Calculated properties

Within r2SCAN+rVV10, ThCBr (space group C2/m) is found to have a magnetic moment of 0.00 μB per formula unit.
K$_{10}$Na$_5$Al$_5$H$_{26}$ (space group Imm2) was studied in r2SCAN meta-GGA, where its magnetic moment equals 0.00 μB per formula unit.
Within DFT-LDA, CeB$_4$ (space group P4/mbm) is found to have a total magnetic moment of 0.00 μB per formula unit.
K$_2$NaCrBr$_6$ (space group P2$_1$/c) was studied in r2SCAN+U+rVV10, where its magnetic moment equals 3.0 μB per formula unit.
Within r2SCAN+rVV10, 1T-SnSe2 (space group P-3m1) is found to have a magnetic moment per formula unit of 0.00 μB.
CsLiOs$_2$O$_6$ (space group P6$_3$/mmc) was studied in r2SCAN meta-GGA, where its magnetic moment per formula unit equals 0.00 μB.
BaSr3O4 (space group Pm-3m) was studied in HSE06 hybrid DFT, where its magnetic moment per formula unit equals 0.00 μB.
Within MS-B86bl, La$_2$MnCuSi$_4$ (space group Amm2) (remark: another spin order may be lower) is found to have a M$_{tot}$ of 2.87 μB per formula unit.
Within r2SCAN+rVV10, W4Te7Se (space group P63mc) is found to have a total spin moment of 0.00 μB/formula unit.
ThSi2-type BaGe$_2$ was studied in r2SCAN meta-GGA, where its net magnetisation per formula unit equals 0.00 μB.
RbBa$_2$GeO$_4$F (space group I4/mcm) was studied in r2SCAN meta-GGA, where its total magnetic moment equals 0.00 μB per formula unit.
Within r2SCAN+rVV10, rock-salt ScSb (space group Fm-3m) is found to have a total magnetic moment of 0.00 μB/formula unit.